Simulation summary

With r²SCAN, we obtain for a (11-1) slab of HfZrO4 (hafnium zirconate) (No. 14) (terminated by O over HfZrO2) a calculated band gap at the surface of 3.74 eV.

With HSE03, we obtain for monoclinic FeCoPd4Ni10 (No. 12) (-0.5% uniaxial strain along [010]) a calculated band gap E_g of 0.00 eV.

With r²SCAN, we obtain for Cu2Cr3SnS8 (R-3m) (at 300 K) (remark: metallic, and in good metals electrons carry most of the heat; the lattice part leaves out scattering by electrons, so may be too high) a lattice heat conductivity of 13 W/(m K), a κ_L (isotopically pure) of 13 W/(m K), a lattice thermal conductivity at a crystallite size of 100 nm of 4.7 W/(m K), a thermal diffusivity α (lattice only) of 6.1 mm²/s, a volumetric heat capacity at constant volume of 2.06 MJ/(m³ K) and a heat-capacity-weighted anharmonic phonon linewidth as a percentage of frequency of 1.1.

With PET-OMat-S (machine-learned potential), we obtain for tetragonal Mn2FeIr2CoAlGa (No. 115) (2 + 2 superlattice) a c44 of 128.2 GPa, a Poisson's ratio (Voigt–Reuss–Hill average) of 0.304, a longitudinal sound velocity v_l (polycrystalline) of 5.156 km/s, a transverse acoustic velocity v_T in polycrystalline form of 2.738 km/s and an elastic Debye temperature θ_D of 389.0 K.

Calculations on a cobalt-for-hafnium substitution in a-AlHfO (atomic ratio Al:Hf:O = 25:12.5:62.5) (mean over sites) with HSE (remark: this method missed its lab check; a learned potential made the glass; only 2 of 6 sites gave a value) yield a +1 → 0 charge transition level above the valence band top, atoms fixed in the relaxed structure of charge state +1 of 2.55 eV and a +1 → 0 charge transition level below the conduction band bottom, atoms fixed in the relaxed structure of charge state +1 of 3.08 eV.

With r²SCAN, we obtain for tetragonal NiRh3Pt4 (No. 139) a DOS at the Fermi level of 1.22 per eV per atom.

With r²SCAN, we obtain for monoclinic MgHf3Zr2N6 (No. 12) a σ_abs/V for a small spherical nanoparticle in water at λ = 400–700 nm of 46 μm²/μm³ and a σ_abs/V for a small spherical nanoparticle in water at λ = 700–1350 nm of 3.8 μm²/μm³.

With r²SCAN with HSE06 band edges, we obtain for Pt3Ir/a-HfSiO4 (remark: a learned potential made the glass; doubtful) a p-SBH of 3.42 eV.

With MACE-MPA-0+D3(BJ) (machine-learned potential), we obtain for monoclinic Na2AcLuSe4 (No. 10) a lowest ω_opt(Γ) (< 0 if imaginary) of 49.20 1/cm.

Calculations on a missing tellurium atom in chalcopyrite silver indium ditelluride with DD-RSH-CAM yield a charge-state transition level (0/+2) referenced to the VBM of 0.21 eV and a charge-state transition level (0/+2) under the CBM of 1.05 eV.

Calculations on orthorhombic V (vanadium metal) (No. 70) with LAK yield a calculated band gap E_g of 0.00 eV. In experiments on V (phase not stated), the band gap is 0 eV (metallic, no gap).

With r²SCAN, we obtain for Mn5As4 (Cmc21) a volume magnetization μ_0M of 0.28 T and a Fermi-level spin polarization of 7 %.

Calculations on hole carriers in rhombohedral SrCaTeSe (No. 160) with HSE06 + SOC yield a (PF/τ)_max (300 K) of 3.4 ×10¹⁰ W/(m K² s), a (PF/τ)_max (600 K) of 11 ×10¹⁰ W/(m K² s) and a (PF/τ)_max (900 K) of 21 ×10¹⁰ W/(m K² s).

Calculations on hexagonal Sm3MnGaS7 (No. 173) with r²SCAN (remark: 4f levels left out) yield an E_hull of 0.0 meV atom⁻¹, a volumetric mass density of 5.12 g/cm³ and a net non-4f magnetic moment of 0.00 μB per formula unit.

Calculations on W substituting for Mo in NbMoCr4 (F-43m) (1 in 4) with BLYP yield a density of states within about 0.4 eV of the Fermi energy of 1.305 states/eV per atom.

With r²SCAN+rVV10 with HSE06 band edges, we obtain for Hf-terminated SrHfO3(010) with an Ir(111) overlayer an n-SBH of 3.07 eV.

Calculations on orthorhombic Mg14NbGa (No. 38) with r²SCAN yield an enthalpy of formation of 0.04 eV per atom.

With optB86b-vdW, we obtain for monoclinic SnSe3 (No. 11) an enthalpy of formation of -0.17 eV per atom.

With GGA-PBEsol, we obtain for trigonal ZrTi2Pt3Si3 (No. 156) (-1% biaxial strain in the (0001) plane) a cell volume per atom of 17.1 A^3/atom.

With r²SCAN, we obtain for tetragonal MnPt2Cu (No. 123) a maximum spin moment within an atomic sphere of 4.03 Bohr magnetons.

Calculations on orthorhombic GaAl3P4 (No. 25) (-1.5% biaxial strain in the (100) plane) with GAM yield a cell volume per atom of 20.1 A^3/atom.

Calculations on hexagonal Sc3Cu2In3 (No. 189) with r²SCAN yield a hyperbolic bandwidth of 0.00 eV and an average interband contribution to Im(ε) in the 800–2500 nm range of 32.

With r²SCAN, we obtain for cubic lanthanum cobaltate (No. 221) a net spin moment of 0.00 μB per atom. When LaCoO3 (phase not stated) is measured, the saturation moment per atom is 0.14 μB (film, 10 K, epitaxially strained on LSAT(111)).

With HSE, we obtain for hexagonal Bi3SiO7 (No. 173) a max. abs. magnetic moment per O atom (within atomic spheres) of 0.16 Bohr magnetons.